r2SCAN+rVV10 run on Ca3Sb2Te2S4 (R-3m) finished: magnetic moment = 0.00 μB per formula unit
PBE+U run on Gd2Cs3Cl6Br3 (R-3c) (remark: another spin order may be lower) finished: magnetic moment = 14.0 μB per formula unit
LDA run on RuPtF6 (P312) finished: magnetic moment = 0.07 μB per formula unit
PBE run on PbSr (P4/mmm) finished: magnetic moment = 0.00 μB per formula unit
HSE06 run on TiSi39C40 (Cm) finished: magnetic moment = 0.00 μB per formula unit
r²SCAN run on Pt2DyGe2 (P4/nmm) (remark: 4f moments left out) finished: magnetic moment = 0.00 μB per formula unit
r2SCAN+U run on VOF (Cm) finished: magnetic moment = 2.00 μB per formula unit
PBEsol run on Mg9Cu2S10 (P-3m1) finished: magnetic moment = 0.00 μB per formula unit
LDA (VWN) run on MnCdSe2 (Pm) finished: magnetic moment = 0.00 μB per formula unit
r²SCAN run on Ca6K2Si4O15 (P2/c) finished: magnetic moment = 0.00 μB per formula unit
r²SCAN run on Na2CoH5 (Fmm2) finished: magnetic moment = 0.00 μB per formula unit
r²SCAN run on Sr2Fe3O3S2 (Pbam) finished: magnetic moment = 0.00 μB per formula unit